Compound; Symmetry; System; Theory; Remark; Result; experimental value
AlAsNiSe; R3m; lattice parameters set to ZnAlAsSe values; PBEsol+DMFT; -; electronic specific-heat coefficient γ 16.392 mJ/(mol K²); -
elemental rubidium (Rb); Im-3m; -; DFT (r2SCAN); At 298 K the displacement of Rb is too large for harmonic theory to hold; "phonon contribution to the entropy (T = 50 K) 30.8 J/(mol K); phonon contribution to the entropy (T = 100 K) 47.4 J/(mol K); phonon contribution to the entropy (T = 200 K) 64.5 J/(mol K); phonon contribution to the entropy (T = 298 K) 74.5 J/(mol K); phonon contribution to the entropy (T = 600 K) 91.9 J/(mol K); phonon contribution to the entropy (T = 1000 K) 104.6 J/(mol K)"; standard entropy = 76.78 J/(mol K) (298.15 K)
CoNZn3; P4/mmm; -; PBEsol+DMFT; -; electronic specific-heat coefficient γ 8.995 mJ/(mol K²); -
Mo5Nb3; Im-3m; -; PBEsol+DMFT; -; electronic specific-heat coefficient γ 10.544 mJ/(mol K²); -